First-principles data

When monoclinic TlAsF4 (space group P2_1/m) is calculated with r2SCAN meta-GGA, the net magnetisation per formula unit is 0.00 μ_B.
We ran r2SCAN meta-GGA on BaSrMoO5 (space group Pna21) and found that its net magnetisation per formula unit is 0.00 μ_B.
When Ti15TeO32 (space group Cm) is calculated with r2SCAN meta-GGA, the net magnetisation per formula unit is 0.00 μ_B.
We ran r2SCAN meta-GGA on hexagonal BaIr2Zn3 (space group P6/mmm) and found that its net magnetisation per formula unit is 0.00 μ_B.
When orthorhombic MnCo3Si6 (space group Immm) is calculated with r2SCAN meta-GGA, the net magnetisation per formula unit is 0.00 μ_B.
When tetragonal Y2Mn2O5 (space group I4/mmm) is calculated with r2SCAN+U, the net magnetisation per formula unit is 0.00 μ_B.
When rhombohedral Tl2Pb(SeO4)2 (space group R-3m) is calculated with r2SCAN+rVV10, the net magnetisation per formula unit is 0.00 μ_B.
When NbMoSi4 (space group P4/mmm) is calculated with r2SCAN meta-GGA, the net magnetisation per formula unit is 0.00 μ_B.
We ran r2SCAN meta-GGA on Rb6BaBi7O21 (space group R-3) and found that its net magnetisation per formula unit is 0.00 μ_B.
When LiNi2FeO4 (space group P2/c) is calculated with r2SCAN+U, the net magnetisation per formula unit is 5.00 μ_B.
We ran HSE06+D3 on TlIn11Si12Se36 (space group P321) and found that its net magnetisation per formula unit is 0.00 μ_B.
We ran DFT-LDA on monoclinic Mn4S3Se (space group Cm) (remark: not the ground state) and found that its net magnetisation per formula unit is 19.19 μ_B.